{"formula": "F-43m CdTe(110) on Ia-3 La2O3(110)", "xc": "r2SCAN+rVV10 with HSE06 band edges", "Ev(CdTe) - Ev(La2O3) [eV]": 0.89, "Ec(CdTe) - Ec(La2O3) [eV]": -2.73}
{"formula": "hexagonal Li4MgAu", "sg": "P6/mmm", "xc": "r²SCAN", "ρ(300 K) for 8 nm × 8 nm wire from r2SCAN [μΩ·cm]": 20.6}